1. Cs$_2$VSbO$_6$ (#11): r²SCAN magnetic moment 0.0 μB/atom
2. BiUO4 (R-3m): r2SCAN+rVV10 magnetic moment 0.2 μB/atom